Simulation summary

PdTl2Br2Cl4 (I4/mmm) / HSE06 hybrid DFT / calculated widest gap near the Fermi level 1.338 eV / calculated gap between filled and empty levels 1.338 eV
GeSiTe3 (P-31m), at a temperature of 300 K / r²SCAN+rVV10 / median speed (heat carriers along the worst direction) 1.2 km/s / median lifetime (heat carriers along the worst direction) 36 ps